{"formula": "(001)-oriented RuZn3 surface", "sg": "#139", "case": "terminated by a half layer of Zn, with Zn beneath", "xc": "r²SCAN", "surface energy σ [J m-2]": 1.6}
{"formula": "(110)-oriented SrSiAs2 surface", "sg": "#122", "case": "film thickness 7.5 Å", "xc": "PET-OMAD-S (machine-learned potential)", "surface energy σ [J m-2]": 0.5}
{"formula": "(101)-oriented SrCa3Pb2Sn2Po6Te2 surface", "sg": "#69", "xc": "r²SCAN", "surface energy σ [J m-2]": 0.3}
{"formula": "(201)-oriented Ca3CdO4 surface", "sg": "#65", "xc": "r²SCAN", "surface energy σ [J m-2]": 0.8}
{"formula": "(110)-oriented BaCdTi2O6 surface", "sg": "#225", "xc": "r²SCAN", "remark": "perhaps lowered by a distortion", "surface energy σ [J m-2]": 0.7}
{"formula": "(001)-oriented CsFeSe2 surface", "sg": "#12", "xc": "r2SCAN+rVV10", "surface energy σ [J m-2]": 0.2}
{"formula": "Zn2HfTiN4", "sg": "Pc", "case": "(102) surface", "xc": "GGA-PBEsol", "remark": "may be polar", "surface energy σ [J m-2]": 1.3}
{"formula": "(10-11)-oriented TiNbMo surface", "sg": "#156", "xc": "GGA-PBEsol", "surface energy σ [J m-2]": 2.6}